DFT results

LaYSbSe (P2/m, #10) / DFT-PBEsol / unit cell volume (Z = 2): 226.0 Å³